DFT results

[DFT (r2SCAN)] Cs3Mn2Br8 (space group R-3m): T_ord (mean field) = 169 K, θCW = 168 K